First-principles data

| compound | space group | method | result |
|---|---|---|---|
| CrNi$_{8}$V | P4/m, no. 83 | LDA | volume of the conventional unit cell 102.5 Å³; number of atoms in the cell 10; volume per atom 10.25 Å³ |
| BaGe$_{4}$O$_{9}$ | P321, no. 150 | HSE06 | volume of the conventional unit cell 560.7 Å³; number of formula units Z 3 |
| B20 GeRu | P2$_{1}$3, no. 198 | PBEsol | volume of the conventional unit cell 112.7 Å³; number of atoms in the cell 8 |
| AsS$_{3}$Tl$_{3}$ | R3m, no. 160 | LDA | volume of the conventional unit cell (hexagonal axes, 21 atoms) 508.4 Å³ |
| KCd2 | P63/mmc | r2SCAN | volume of the conventional unit cell 349.3 Å³; number of atoms in the cell 12 |
| CoCuO$_{3}$ | R$\bar{3}$, no. 148 | r2SCAN+U | volume of the conventional unit cell (hexagonal axes, Z = 6) 269.4 Å³ |
| Li4Zn4P3N | P-43m | PET-OMAD-S (machine-learned potential) | volume of the conventional unit cell 166.6 Å³; number of atoms in the cell 12; volume per atom 13.89 Å³ |
| RhCu2Zn4 | I4/mmm | r2SCAN | volume of the conventional unit cell (14 atoms) 198.8 Å³ |
| MoO$_{7}$W$_{2}$ | P1, no. 1 | r2SCAN+U+rVV10 | volume of the conventional unit cell 813.0 Å³; number of atoms in the cell 60 |
| cubic Laves phase LaAl2 | Fd-3m | r2SCAN | volume of the conventional unit cell (Z = 8) 538.1 Å³; volume per atom 22.42 Å³ |
| V(BF4)F | I-4 | r2SCAN+U | volume of the conventional unit cell 162.7 Å³; number of atoms in the cell 14 |
| Ni$_{3}$O$_{12}$Sb$_{2}$Sr$_{2}$ | C2/m, no. 12 | r2SCAN | volume of the conventional unit cell (Z = 2) 500.8 Å³ |
| AlN$_{5}$Sc$_{4}$ | C2/m, no. 12 | PBEsol | volume of the conventional unit cell 213.2 Å³; number of formula units Z 2 |
| antifluorite Li2Se | Fm-3m | vdW-DF3-opt2 | volume of the conventional unit cell (Z = 4) 211.9 Å³ |
| Co$_{3}$Ni$_{2}$O$_{9}$ | P$\bar{1}$, no. 2 | r2SCAN | volume of the conventional unit cell 243.0 Å³; number of atoms in the cell 28; volume per atom 8.680 Å³ |
| HfPtSe$_{2}$Te$_{2}$ | P2/m, no. 10 | rVV10 | volume of the conventional unit cell 164.3 Å³; number of formula units Z 1 |
| Pd$_{3}$Pt$_{5}$Se$_{8}$ | Pm, no. 6 | HSE06 | volume of the conventional unit cell (Z = 1) 314.9 Å³ |
| BiScSe3 | R-3 | r2SCAN+rVV10 | volume of the conventional unit cell (hexagonal axes) 816.0 Å³; number of atoms in the cell 30 |
| B$_{2}$CNi$_{2}$Y | I4/mmm, no. 139 | r2SCAN | volume of the conventional unit cell 128.9 Å³; number of atoms in the cell 12; volume per atom 10.74 Å³ |
| BiS$_{2}$ | C2/m, no. 12 | r2SCAN+D3(BJ) | volume of the conventional unit cell (24 atoms) 575.3 Å³ |
| Hg$_{2}$Pb$_{2}$S$_{3}$Te | R3m, no. 160 | r2SCAN | volume of the conventional unit cell (hexagonal axes) 780.5 Å³; number of formula units Z 3 |
| Li5Cu | P4/mmm | HSE06 | volume of the conventional unit cell (6 atoms) 106.1 Å³ |
| BNNiYb | P4/nmm, no. 129 | r2SCAN | volume of the conventional unit cell 88.88 Å³; number of formula units Z 2; volume per atom 11.11 Å³ |
| Y2ScPt6Pd3 | C2/m | HSEsol | volume of the conventional unit cell 388.6 Å³; number of atoms in the cell 24 |
| Si$_{3}$Sn | Fmm2, no. 42 | PBEsol | volume of the conventional unit cell 392.6 Å³; number of formula units Z 4 |
| B$_{8}$ScSi$_{2}$Y$_{4}$ | P4/mbm, no. 127 | r2SCAN | volume of the conventional unit cell (30 atoms) 409.5 Å³; volume per atom 13.65 Å³ |
| NbO$_{4}$Ta | Pmmm, no. 47 | SevenNet-0 (machine-learned potential) | volume of the conventional unit cell 145.4 Å³; number of formula units Z 2 |
| Li6ZnO4 | P42/nmc | PBEsol+U | volume of the conventional unit cell 199.6 Å³; number of atoms in the cell 22; volume per atom 9.074 Å³ |
| AlCu$_{2}$Te$_{4}$Tl | I$\bar{4}$2m, no. 121 | r2SCAN+rVV10 | volume of the conventional unit cell 461.9 Å³; number of atoms in the cell 16 |
| GeO$_{10}$Zr$_{4}$ | I4/mmm, no. 139 | rigid-ion Morse (force field) | volume of the conventional unit cell (30 atoms) 320.0 Å³; volume per atom 10.67 Å³ |
| Zr3TaV4Ge4 | I4mm | HISS | volume of the conventional unit cell (24 atoms) 385.5 Å³ |
| Ag$_{2}$FrRbTe$_{2}$ | P$\bar{3}$m1, no. 164 | r2SCAN | volume of the conventional unit cell (Z = 1) 220.8 Å³ |